formula & symmetry & case & measured & theory & remark & result \\
\hline
VP4O12 & P21 & - & - & r2SCAN+U & - & elastic stiffness constant C11 91.2 GPa; elastic stiffness constant C12 24.3 GPa; elastic stiffness constant C13 22.4 GPa; elastic stiffness constant C22 91.1 GPa; elastic stiffness constant C23 1.9 GPa; elastic stiffness constant C33 35.7 GPa \\
Cs2Mg(SCN)4·2H2O & C2/c & - & - & r2SCAN+rVV10 & - & average Bader charge of S 0.15 e \\
Ni2AsS2 & P63/mmc & - & - & r2SCAN+rVV10 & - & plasma frequency ωp 3.25 eV; root-mean-square Fermi velocity 4.24 ×10⁵ m/s; product of electrical resistivity ρ and carrier mean free path λ 20.5 ×10⁻¹⁶ Ω m²; minimum unscreened plasma frequency 2.53 eV; largest principal plasma frequency 3.55 eV; resistivity–mean free path product along the best axis 16.7 ×10⁻¹⁶ Ω m² \\
Te-Se-Ge-Sn glass (35 at.% Se, 21 at.% Ge and 6 at.% Sn, balance Te) & - & - & - & r2SCAN+rVV10 & a learned potential made the glass; its conductivities tend to be high & minimum thermal conductivity at 300 K (Cahill-Pohl model) 0.24 W/m·K; Cahill minimum lattice thermal conductivity κ_min at high temperature 0.25 W/m·K; speed of sound (longitudinal) 2.19 km s⁻¹; transverse acoustic velocity 1.18 km s⁻¹ \\
nitrogen trifluoride (NF3) & R3m & - & - & r2SCAN+rVV10 & - & E_form -0.6 eV/atom \\
CoIr4Ta3 & P4/mmm & using the Ta3Ir4Al cell parameters & - & DFT (r2SCAN) & - & DOS within ~0.2 eV of EF 0.836 states/eV per atom; spin polarisation in the vicinity of the Fermi level -18.57 %; largest atomic spin magnetic moment 2.255 μ_B \\
ScSiTe3 & P-1 & - & - & r2SCAN+rVV10 & - & density ρ 4.87 g/cm3; E_hull (compound itself excluded from the hull) -31 meV atom⁻¹; cohesive energy 4.11 eV/atom \\
Au2ScGdGe2 & P3m1 & - & - & DFT (r2SCAN) & - & net magnetization 0.0 Bohr magnetons per atom \\
wadsleyite (magnesium orthosilicate) & Imma & - & formation enthalpy -2142 kJ/mol (β, 298 K) & DFT (PBEsol) & - & E_form -2.9 eV/atom \\
Sn8PtLa4 & Pmm2 & - & - & DFT (r2SCAN) & - & number of electrons in occupied 5s states per Sn atom 1.4; occupied Sn 5s band centre relative to EF -7.05 eV; number of electrons in occupied 5p states per Sn atom 2.6; occupied Sn 5p band centre relative to EF -2.19 eV \\
CdMg5S6 & C2/m & Li-on-Cd substitution (LiCd) & - & hybrid DFT (HSE06) & - & ε(+/-) − Ev 0.22 eV; Ec − ε(+/-) 2.85 eV \\
Ba7Sb3O2 & I4/mmm & - & - & r2SCAN+rVV10 & - & average Bader charge of Ba 1.26 e; average Bader charge of Sb -1.94 e; average Bader charge of O -1.49 e \\